First-principles data

Ga4NP2Sb (space group P3m1) was studied in MACE-MPA-0 (machine-learned potential), where its elastic constant C44 equals 25.34 GPa, its Poisson's ratio (Hill average) equals 0.335, its Vickers hardness (empirical estimate) equals 3.366 GPa, its longitudinal speed of sound in a polycrystal equals 4.303 km/s, its transverse speed of sound in a polycrystal equals 2.143 km/s and its elastic Debye temperature equals 262.1 K.

SrMnSb (space group P4/nmm, no. 129) (at 4.5 GPa) was studied in SevenNet-l3i5 (machine-learned potential), where its elastic constant C44 equals 13.71 GPa, its Poisson's ratio (Hill average) equals 0.318, its longitudinal speed of sound in a polycrystal equals 3.376 km/s, its transverse speed of sound in a polycrystal equals 1.745 km/s and its elastic Debye temperature equals 201.8 K.

ScZn3AlO6 (space group R3m, no. 160) was studied in SevenNet-0 (machine-learned potential), where its elastic constant C44 equals 44.73 GPa, its Poisson's ratio (Hill average) equals 0.347, its longitudinal speed of sound in a polycrystal equals 6.863 km/s, its transverse speed of sound in a polycrystal equals 3.321 km/s and its elastic Debye temperature equals 490.3 K.

Sc4RuAu2Ga (space group R-3m) was studied in MACE-MPA-0 (machine-learned potential), where its elastic constant C44 equals 32.58 GPa, its Poisson's ratio (Hill average) equals 0.325, its longitudinal speed of sound in a polycrystal equals 4.100 km/s, its transverse speed of sound in a polycrystal equals 2.087 km/s and its elastic Debye temperature equals 262.1 K.

Within r2SCAN, K5PtCuO2 (space group P4/mmm, no. 123) (on the lattice of K5PtAuO2) is found to have an elastic constant C44 of 8.54 GPa, a Poisson's ratio (Hill average) of 0.277, a longitudinal speed of sound in a polycrystal of 3.703 km/s, a transverse speed of sound in a polycrystal of 2.057 km/s and an elastic Debye temperature of 223.7 K.

Within r2SCAN, CdAg3 (space group Pm-3m, no. 221) is found to have an elastic constant C44 of 43.21 GPa, a Poisson's ratio (Hill average) of 0.369, a longitudinal speed of sound in a polycrystal of 3.630 km/s, a transverse speed of sound in a polycrystal of 1.652 km/s and an elastic Debye temperature of 211.6 K.

Within MACE-MPA-0 (machine-learned potential), Hf5Au3 (space group P4/mmm) is found to have an elastic constant C44 of 80.48 GPa, a Poisson's ratio (Hill average) of 0.338, a longitudinal speed of sound in a polycrystal of 3.707 km/s, a transverse speed of sound in a polycrystal of 1.833 km/s and an elastic Debye temperature of 225.1 K.

Ti2VPd (space group P42/mmc, no. 131) was studied in PET-MAD-S 1.6 (machine-learned potential), where its elastic constant C44 equals 61.54 GPa, its Poisson's ratio (Hill average) equals 0.300, its longitudinal speed of sound in a polycrystal equals 5.824 km/s, its transverse speed of sound in a polycrystal equals 3.111 km/s and its elastic Debye temperature equals 417.9 K.

Within SevenNet-0 (machine-learned potential), D022 zirconium trialuminide (space group I4/mmm, no. 139) is found to have an elastic constant C44 of 38.96 GPa, a Poisson's ratio (Hill average) of 0.348, a longitudinal speed of sound in a polycrystal of 6.308 km/s, a transverse speed of sound in a polycrystal of 3.042 km/s and an elastic Debye temperature of 390.8 K.

Within PET-OMAD-S (machine-learned potential), Ta3W2Ru (space group P4/mmm) is found to have an elastic constant C44 of 80.97 GPa, a Poisson's ratio (Hill average) of 0.344, a longitudinal speed of sound in a polycrystal of 4.529 km/s, a transverse speed of sound in a polycrystal of 2.211 km/s and an elastic Debye temperature of 292.3 K.

Within SevenNet-0 (machine-learned potential), SrTiGe (space group P4/nmm, no. 129) (remark: doubtful: it relaxed to a cell whose proportions differ from the given one's by over 8%) is found to have an elastic constant C44 of 6.10 GPa, a Poisson's ratio (Hill average) of 0.300, a longitudinal speed of sound in a polycrystal of 2.923 km/s, a transverse speed of sound in a polycrystal of 1.562 km/s and an elastic Debye temperature of 168.3 K.

Within PET-MAD-S 1.6 (machine-learned potential), LiIn2BiI6 (space group R3, no. 146) is found to have an elastic constant C44 of 3.36 GPa, a Poisson's ratio (Hill average) of 0.311, a longitudinal speed of sound in a polycrystal of 1.730 km/s, a transverse speed of sound in a polycrystal of 0.906 km/s and an elastic Debye temperature of 84.71 K.